DFT results

crystal	space group	method	result
NbTaW	Imma, No. 74	PBEsol+DMFT	electronic heat capacity coefficient γ 3.189 mJ/(mol K²)
Cu5Au6In	P2/m, No. 10	DFT-r2SCAN	energy above hull 27 meV/atom; cohesive energy 3.60 eV/atom; states at Fermi level 0.29 per eV per atom; unenhanced Sommerfeld coefficient 8.2 mJ/(mol K²); density 14.57 g/cm³; formation energy with spin-orbit coupling -0.075 eV/atom
RuAgZn2	P4/mmm, No. 123	DFT-r2SCAN	energy above hull 62 meV/atom; cohesive energy 3.08 eV/atom; states at Fermi level 0.35 per eV per atom; unenhanced Sommerfeld coefficient 3.32 mJ/(mol K²); density 9.96 g/cm³
BaPdSi	P213, No. 198	DFT-r2SCAN	energy above hull 0.0 meV/atom; cohesive energy 4.41 eV/atom; states at Fermi level 0.22 per eV per atom; unenhanced Sommerfeld coefficient 1.56 mJ/(mol K²); density 6.00 g/cm³